Simulation summary

Task: estimate the r²SCAN+rVV10 result for TiSe3 [P21/m] (at 600 K).
Answer: κ_ph 1.7 W/mK, lattice thermal conductivity without isotope scattering 1.7 W/mK, lattice thermal conductivity at a grain size of 100 nm 1.4 W/mK, lattice thermal diffusivity 0.90 mm²/s, constant-volume volumetric heat capacity ρc_v 1.87 MJ/(m³ K) and heat-capacity-weighted relative anharmonic linewidth (% of phonon frequency) 7.6

Q: What does r2SCAN give for KVP2S7 [C2, No. 5] (T = 300 K)?
A: The κ_ph is 0.56 W/mK, the lattice thermal conductivity without isotope scattering is 0.56 W/mK, the lattice thermal conductivity at a grain size of 100 nm is 0.55 W/mK, the lattice thermal diffusivity is 0.38 mm²/s, the constant-volume volumetric heat capacity ρc_v is 1.47 MJ/(m³ K) and the heat-capacity-weighted relative anharmonic linewidth (% of phonon frequency) is 6.2.

Task: estimate the r2SCAN result for CrN2 [P-6m2] (at 300 K).
Answer: κ_ph 200 W/mK, lattice thermal conductivity without isotope scattering 220 W/mK, lattice thermal conductivity at a grain size of 100 nm 75 W/mK, lattice thermal diffusivity 71 mm²/s, constant-volume volumetric heat capacity ρc_v 2.87 MJ/(m³ K) and heat-capacity-weighted relative anharmonic linewidth (% of phonon frequency) 0.19

Q: What does r2SCAN give for C15 TiCo2 [Fd-3m] (at 300 K) (remark: metallic, and in good metals electrons carry most of the heat; the lattice part leaves out scattering by electrons, so may be too high)?
A: The κ_ph is 12 W/mK, the lattice thermal conductivity without isotope scattering is 12 W/mK, the lattice thermal conductivity at a grain size of 100 nm is 9.7 W/mK, the lattice thermal diffusivity is 4.0 mm²/s, the constant-volume volumetric heat capacity ρc_v is 3.07 MJ/(m³ K) and the heat-capacity-weighted relative anharmonic linewidth (% of phonon frequency) is 0.88.